First-principles data

## CaC₂As₂ (P-1, triclinic)
r2SCAN results
E_f: -0.5 eV per atom

## Tl₃NpBr₇ (Cm, monoclinic)
r2SCAN+rVV10 results
total magnetic moment per atom: 0.3 μ_B/atom

## Tl₂NpPu₂S₆ (C2/m, monoclinic)
r2SCAN+rVV10 results
Js: 0.48 T

## C₁₅H₁₃ClN₂O₂S (P-1, triclinic), C-site vacancy, site multiplicity 2, Wyckoff letter i, coordinates 0.24, 0.99, 0.43
DD-RSH-CAM results
remark: further charges may be stable
trap level Et − Ev (2+/0): 0.02 eV
trap depth Ec − Et (2+/0): 4.49 eV